Computed values

We ran r2SCAN on intermetallic ZrCu₅Al₇ [Imm2] and found that its volume of the conventional unit cell (26 atoms) is 367.4 Å³. When MoW₃Se₆Te₂ [P3m1] is calculated with PBE+D3(BJ), the volume of the conventional unit cell is 250.7 Å³ and the number of formula units Z is 1. When PtAlGe [F-43m] is calculated with r2SCAN, the volume of the conventional unit cell (12 atoms) is 208.1 Å³. When HfFeCu4 [F-43m] is calculated with mBEEF, the volume of the conventional unit cell is 313.2 Å³, the number of formula units Z is 4 and the volume per atom is 13.05 Å³.